Calculated properties

r2SCAN+rVV10 gives the C2/c strontium germanate (11-1)/F-43m boron nitride (100) interface a shortest distance across of 1.40 Å. DFT (r2SCAN) predicts that Cs2SF4Cl2 [I4/m] has an energy of formation of -1.89 eV/atom.